FeHfZrS₅ (Pc) by r²SCAN+rVV10 => unit cell volume 689.9 Å³, number of atoms in the cell 32, volume per atom 21.56 Å³
gamma-CuBr (F-43m) by PET-OMAD-S (machine-learned potential) => unit cell volume 174.4 Å³, number of atoms in the cell 8
Zr₂Fe₃Ga (P6₃/mmc) by r²SCAN => unit cell volume 182.2 Å³, number of atoms in the cell 12
C₃Si₅ (P4̄m2) by PBEsol => unit cell volume (Z = 1) 97.08 Å³
Al₄SnSiTe₂ (I4̄) by PBEsol => unit cell volume 448.9 Å³, number of formula units Z 2, volume per atom 28.06 Å³
Pd₄AuSn (C2/m) by PET-OMAD-S (machine-learned potential) => unit cell volume 188.1 Å³, number of formula units Z 2, volume per atom 15.67 Å³
CaSn₂S₃ (P3̄m1) by PBEsol => unit cell volume 142.0 Å³, number of formula units Z 1, volume per atom 23.67 Å³
WPt₂Cu (Cmmm) by optPBE-vdW => unit cell volume 119.4 Å³, number of formula units Z 2
Al₃GaS₄Te₂ (Cm) by PBEsol (remark: doubtful: two programs disagree under PBEsol) => unit cell volume 499.1 Å³, number of formula units Z 2
ScGe₃As₅ (P3m1) by r²SCAN+rVV10 => unit cell volume (72 atoms) 1623 Å³
Ba₄Mo₃S₇ (Fm3̄m) by r²SCAN => unit cell volume (112 atoms) 2947 Å³
CuMg₄V₃O₁₂ (I4̄2d) by r²SCAN => unit cell volume 883.2 Å³, number of formula units Z 4